{"compound": "Ca₃MgGa", "space_group": "Pm3̄m", "method": "DFT (r2SCAN)", "distance to the convex hull [meV per atom]": 84, "cohesive energy [eV/atom]": 2.37, "DOS at E_F [per eV per atom]": 0.64, "unenhanced Sommerfeld coefficient γ [mJ/(mol K²)]": 7.55, "ρ [g/cm3]": 2.36}
{"compound": "Tl2MgCr3F12", "space_group": "R-3m", "method": "r2SCAN+U", "distance to the convex hull [meV per atom]": 9, "DOS at E_F [per eV per atom]": 0.24, "unenhanced Sommerfeld coefficient γ [mJ/(mol K²)]": 10.3, "ρ [g/cm3]": 4.88, "heat of formation with spin-orbit effects included [eV/atom]": -2.878}
{"compound": "Ta₄Cr", "space_group": "I4/m", "method": "DFT (r2SCAN)", "distance to the convex hull [meV per atom]": 69, "cohesive energy [eV/atom]": 7.00, "DOS at E_F [per eV per atom]": 1.05, "unenhanced Sommerfeld coefficient γ [mJ/(mol K²)]": 12.35, "ρ [g/cm3]": 15.34, "heat of formation with spin-orbit effects included [eV/atom]": 0.053}
{"compound": "SrNiAlSi2", "space_group": "I-4m2", "method": "DFT (r2SCAN)", "distance to the convex hull [meV per atom]": 64, "cohesive energy [eV/atom]": 4.35, "DOS at E_F [per eV per atom]": 0.28, "unenhanced Sommerfeld coefficient γ [mJ/(mol K²)]": 3.25, "ρ [g/cm3]": 4.33}
{"compound": "LaCuAl₂", "space_group": "Cmcm", "method": "DFT (r2SCAN)", "distance to the convex hull [meV per atom]": 18, "cohesive energy [eV/atom]": 4.21, "DOS at E_F [per eV per atom]": 0.62, "unenhanced Sommerfeld coefficient γ [mJ/(mol K²)]": 5.88, "ρ [g/cm3]": 5.06}
{"compound": "Cu₂GaTe₂S", "space_group": "Cc", "method": "DFT (r2SCAN)", "distance to the convex hull [meV per atom]": 33, "cohesive energy [eV/atom]": 3.37, "DOS at E_F [per eV per atom]": 0.43, "unenhanced Sommerfeld coefficient γ [mJ/(mol K²)]": 6.12, "ρ [g/cm3]": 5.73, "heat of formation with spin-orbit effects included [eV/atom]": -0.348}
{"compound": "Sc₈C₂O", "space_group": "C2/m", "method": "DFT (r2SCAN)", "distance to the convex hull [meV per atom]": 91, "cohesive energy [eV/atom]": 5.42, "DOS at E_F [per eV per atom]": 0.43, "unenhanced Sommerfeld coefficient γ [mJ/(mol K²)]": 11.0, "ρ [g/cm3]": 3.31}
{"compound": "Ac₅U₂S₁₂", "space_group": "C2/m", "method": "r2SCAN+rVV10", "distance to the convex hull [meV per atom]": 80, "cohesive energy [eV/atom]": 5.83, "DOS at E_F [per eV per atom]": 0.08, "unenhanced Sommerfeld coefficient γ [mJ/(mol K²)]": 3.4, "ρ [g/cm3]": 5.89, "heat of formation with spin-orbit effects included [eV/atom]": -2.251}
{"compound": "Ag₂Au₅Sb", "space_group": "Cmmm", "method": "DFT (r2SCAN)", "distance to the convex hull [meV per atom]": 79, "cohesive energy [eV/atom]": 3.16, "DOS at E_F [per eV per atom]": 0.29, "unenhanced Sommerfeld coefficient γ [mJ/(mol K²)]": 5.36, "ρ [g/cm3]": 14.9, "heat of formation with spin-orbit effects included [eV/atom]": 0.026}
{"compound": "beta-Nb₂C", "space_group": "P3̄1m", "method": "DFT (r2SCAN)", "distance to the convex hull [meV per atom]": 21, "cohesive energy [eV/atom]": 7.40, "DOS at E_F [per eV per atom]": 0.37, "unenhanced Sommerfeld coefficient γ [mJ/(mol K²)]": 2.58, "ρ [g/cm3]": 7.80, "experiment": "Nb2C (Mo2C type, hexagonal, P63/mmc): density 7.85 g/cm³ (calculated from the lattice); Nb2C (hexagonal, P63/mmc): cohesive energy 8.1 eV per atom (atomization energy from thermochemical data at 298 K); NbC0.5 (alloy, orthorhombic): Sommerfeld coefficient 0.839 mJ/(mol K²)"}
{"compound": "Sr₂Pd₁₅Au₂", "space_group": "R3̄m", "method": "DFT (r2SCAN)", "distance to the convex hull [meV per atom]": 37, "cohesive energy [eV/atom]": 4.03, "DOS at E_F [per eV per atom]": 1.04, "unenhanced Sommerfeld coefficient γ [mJ/(mol K²)]": 46.6, "ρ [g/cm3]": 10.84, "heat of formation with spin-orbit effects included [eV/atom]": -0.247}
{"compound": "Nb₅Cr₄Fe", "space_group": "P4/mmm", "method": "DFT (r2SCAN)", "distance to the convex hull [meV per atom]": 144, "cohesive energy [eV/atom]": 4.94, "DOS at E_F [per eV per atom]": 0.72, "unenhanced Sommerfeld coefficient γ [mJ/(mol K²)]": 16.9, "ρ [g/cm3]": 8.16}
{"compound": "BaMg₄Sn₈", "space_group": "I4/mmm", "method": "DFT (r2SCAN)", "distance to the convex hull [meV per atom]": 170, "cohesive energy [eV/atom]": 2.81, "DOS at E_F [per eV per atom]": 0.49, "unenhanced Sommerfeld coefficient γ [mJ/(mol K²)]": 14.8, "ρ [g/cm3]": 5.66, "heat of formation with spin-orbit effects included [eV/atom]": -0.114}
{"compound": "Cs₃NaMn₂I₉", "space_group": "P3̄m1", "method": "r2SCAN+U+rVV10", "distance to the convex hull [meV per atom]": 55, "DOS at E_F [per eV per atom]": 0.29, "unenhanced Sommerfeld coefficient γ [mJ/(mol K²)]": 10.1, "ρ [g/cm3]": 4.64, "heat of formation with spin-orbit effects included [eV/atom]": -1.219}
{"compound": "Rb₂PdPu₃O₁₂", "space_group": "C2/m", "method": "DFT (r2SCAN)", "distance to the convex hull [meV per atom]": 100, "cohesive energy [eV/atom]": 4.92, "DOS at E_F [per eV per atom]": 0.06, "unenhanced Sommerfeld coefficient γ [mJ/(mol K²)]": 2.5, "ρ [g/cm3]": 6.44, "heat of formation with spin-orbit effects included [eV/atom]": -2.265}
{"compound": "EuCd₂Sb₂", "space_group": "P3̄m1", "method": "r2SCAN+rVV10", "distance to the convex hull [meV per atom]": 0.0, "cohesive energy [eV/atom]": 2.75, "DOS at E_F [per eV per atom]": 0.07, "unenhanced Sommerfeld coefficient γ [mJ/(mol K²)]": 0.80, "ρ [g/cm3]": 7.04, "heat of formation with spin-orbit effects included [eV/atom]": -0.621}
{"compound": "TaCo₄Al₃", "space_group": "I4/mmm", "method": "DFT (r2SCAN)", "distance to the convex hull [meV per atom]": 26, "cohesive energy [eV/atom]": 5.20, "DOS at E_F [per eV per atom]": 0.25, "unenhanced Sommerfeld coefficient γ [mJ/(mol K²)]": 4.64, "ρ [g/cm3]": 8.47, "heat of formation with spin-orbit effects included [eV/atom]": -0.495}
{"compound": "Co2RhSe6", "space_group": "C2/m", "method": "DFT (r2SCAN)", "distance to the convex hull [meV per atom]": 16, "cohesive energy [eV/atom]": 3.72, "DOS at E_F [per eV per atom]": 0.22, "unenhanced Sommerfeld coefficient γ [mJ/(mol K²)]": 4.68, "ρ [g/cm3]": 7.13}
{"compound": "La3NiCu2", "space_group": "Pnma", "method": "DFT (r2SCAN)", "distance to the convex hull [meV per atom]": 36, "cohesive energy [eV/atom]": 4.21, "DOS at E_F [per eV per atom]": 0.92, "unenhanced Sommerfeld coefficient γ [mJ/(mol K²)]": 13.02, "ρ [g/cm3]": 6.80}
{"compound": "PuHfF6", "space_group": "Fm-3m", "method": "DFT (r2SCAN)", "distance to the convex hull [meV per atom]": 171, "cohesive energy [eV/atom]": 5.70, "DOS at E_F [per eV per atom]": 0.39, "unenhanced Sommerfeld coefficient γ [mJ/(mol K²)]": 7.44, "ρ [g/cm3]": 5.03, "heat of formation with spin-orbit effects included [eV/atom]": -3.789}
{"compound": "Sc₄NBrCl₄", "space_group": "C2/m", "method": "DFT (r2SCAN)", "distance to the convex hull [meV per atom]": 30, "cohesive energy [eV/atom]": 4.79, "DOS at E_F [per eV per atom]": 0.07, "unenhanced Sommerfeld coefficient γ [mJ/(mol K²)]": 1.6, "ρ [g/cm3]": 3.45}
{"compound": "CaTiAs", "space_group": "P4/nmm", "method": "DFT (r2SCAN)", "distance to the convex hull [meV per atom]": 78, "cohesive energy [eV/atom]": 4.23, "DOS at E_F [per eV per atom]": 0.13, "unenhanced Sommerfeld coefficient γ [mJ/(mol K²)]": 0.90, "ρ [g/cm3]": 4.27}
{"compound": "Ti₄Fe₃Ir", "space_group": "P4/mmm", "method": "DFT (r2SCAN)", "distance to the convex hull [meV per atom]": 18, "cohesive energy [eV/atom]": 5.41, "DOS at E_F [per eV per atom]": 0.46, "unenhanced Sommerfeld coefficient γ [mJ/(mol K²)]": 8.64, "ρ [g/cm3]": 8.38, "heat of formation with spin-orbit effects included [eV/atom]": -0.430}
{"compound": "Pd₆ZnIn₃", "space_group": "P2₁/m", "method": "DFT (r2SCAN)", "distance to the convex hull [meV per atom]": 46, "cohesive energy [eV/atom]": 3.86, "DOS at E_F [per eV per atom]": 0.33, "unenhanced Sommerfeld coefficient γ [mJ/(mol K²)]": 7.8, "ρ [g/cm3]": 10.74}